formula, space group, system, theory, result
Ba2La4Sb3N2, I4/mmm, 121Sb Mössbauer spectrum, r²SCAN+rVV10, average isomer shift relative to InSb 1.40 mm/s
MnNiPd3, "Cmcm, No. 63", -, DFT-r2SCAN, PDOS(EF) of manganese 3d orbitals per eV per atom of Mn 0.20; PDOS(EF) of nickel 3d orbitals per eV per atom of Ni 1.01; PDOS(EF) of palladium 4d orbitals per eV per atom of Pd 0.38